Calculations on Sc4IrPt5 [C2/m] with r2SCAN yield a states at the Fermi level of 0.36 per eV per atom.
With r2SCAN, we obtain for MgPdPt4As [P4/mmm, tetragonal] a states at the Fermi level of 0.31 per eV per atom.
With r2SCAN, we obtain for BaGaSn3 [I4mm] a states at the Fermi level of 0.37 per eV per atom.
With r2SCAN, we obtain for Ba3PdSn3 [C2/m, monoclinic] a states at the Fermi level of 0.26 per eV per atom.
With r2SCAN, we obtain for Ti2Pd3Cu4 [C2/m] a states at the Fermi level of 0.38 per eV per atom.
Calculations on Ni5Te [P-62m, hexagonal] with r2SCAN yield a states at the Fermi level of 0.92 per eV per atom.
Calculations on Sr3OsO6 [P-1, triclinic] with r2SCAN yield a states at the Fermi level of 0.20 per eV per atom.
Calculations on LaFeB [P4/nmm] with r2SCAN+rVV10 yield a states at the Fermi level of 0.33 per eV per atom.
With r2SCAN, we obtain for HfPt5Si [P4/mmm, tetragonal] a states at the Fermi level of 0.15 per eV per atom.
With r2SCAN, we obtain for LaRh2Al9 [I41/amd, tetragonal] a states at the Fermi level of 0.38 per eV per atom.
With r2SCAN, we obtain for Mg3Pd4In [I4/mmm, tetragonal] a states at the Fermi level of 0.38 per eV per atom.
Calculations on Ba3Sn2Bi3 [C2/m, monoclinic] with r2SCAN+rVV10 yield a states at the Fermi level of 0.49 per eV per atom.
Calculations on La3Ag2Zn2 [Immm, orthorhombic] with r2SCAN yield a states at the Fermi level of 0.75 per eV per atom.
With r2SCAN, we obtain for Hf4AlSi [I422, tetragonal] a states at the Fermi level of 0.62 per eV per atom.
With r2SCAN, we obtain for VRh2Pt [P4/mmm, tetragonal] a states at the Fermi level of 0.82 per eV per atom.
With r2SCAN, we obtain for V2CS [R-3m, rhombohedral] a states at the Fermi level of 0.43 per eV per atom.
With r2SCAN+rVV10, we obtain for CaMnBi2 [P4/nmm, tetragonal] a states at the Fermi level of 0.23 per eV per atom.
Calculations on EuAg2Al3 [P6/mmm, hexagonal] with r2SCAN yield a states at the Fermi level of 0.39 per eV per atom.
Calculations on Sc2Si [P-62m, hexagonal] with r2SCAN yield a states at the Fermi level of 0.50 per eV per atom.
Calculations on La8Co2Rh3 [C2/m, monoclinic] with r2SCAN yield a states at the Fermi level of 0.53 per eV per atom.
With r2SCAN, we obtain for ScPtAu2 [P4mm, tetragonal] a states at the Fermi level of 0.26 per eV per atom.
Calculations on La2ScP3 [P-3m1] with r2SCAN yield a states at the Fermi level of 0.062 per eV per atom.
With r2SCAN, we obtain for Y2Ni3IrGa4 [P-4m2] a states at the Fermi level of 0.60 per eV per atom.
Calculations on Mg6Sn3Bi [Cmc21, orthorhombic] with r2SCAN yield a states at the Fermi level of 0.34 per eV per atom.
With r2SCAN, we obtain for AgZnAl [Imm2] a states at the Fermi level of 0.20 per eV per atom.
Calculations on Y2RhIr4Ge3 [P-4m2] with r2SCAN yield a states at the Fermi level of 0.43 per eV per atom.
With r2SCAN, we obtain for La5V3O7S6 [Pmmn] a states at the Fermi level of 0.31 per eV per atom.
Calculations on Dy3Ru4Al12 [P63/mmc, hexagonal] with r2SCAN yield a states at the Fermi level of 0.39 per eV per atom.
Calculations on Ba6Au2HI3 [C2/m, monoclinic] with r2SCAN+rVV10 yield a states at the Fermi level of 0.11 per eV per atom.
With r2SCAN, we obtain for CoPd2Pt9 [P4/mmm, tetragonal] a states at the Fermi level of 1.31 per eV per atom.
With r2SCAN, we obtain for CaSc(BO3)2 [R-3, rhombohedral] a states at the Fermi level of 0.45 per eV per atom.
With r2SCAN, we obtain for Gd5Sn3O [P63/mcm, hexagonal] a states at the Fermi level of 0.32 per eV per atom.